Formula & Symmetry & Case & Theory & Remark & Result \\
\hline
LaZnSbO & No. 129 & La-on-Zn antisite (La_Zn), Δμ at the growth limit of lowest defect ΔH_f & r2SCAN with HSE06 band edges & - & ΔE_f(q = +1) with the Fermi energy at the VBM 2.58 eV; ΔE_f(q = 0) with the Fermi energy at the VBM 3.16 eV; ΔE_f(q = -1) with the Fermi energy at the VBM 3.90 eV \\
LaCuOS & P4/nmm & O vacancy, in the growth that favours it most & r2SCAN with HSE06 band edges & further charges may be stable & ΔE_f(q = +2) with the Fermi energy at the VBM -0.07 eV; ΔE_f(q = +1) with the Fermi energy at the VBM 1.25 eV; ΔE_f(q = 0) with the Fermi energy at the VBM 3.46 eV \\
strontium nitride fluoride & No. 227 & N self-interstitial (N_i), Δμ at the growth limit of lowest defect ΔH_f & r2SCAN with HSE06 band edges & - & ΔE_f(q = 0) with the Fermi energy at the VBM 1.59 eV; ΔE_f(q = -1) with the Fermi energy at the VBM 3.27 eV \\
LaCuTeS & P21/c & Cu on La's site, in the growth that favours it most & r2SCAN with HSE06 band edges & further charges may be stable & ΔE_f(q = -1) with the Fermi energy at the VBM 2.05 eV; ΔE_f(q = -2) with the Fermi energy at the VBM 2.12 eV \\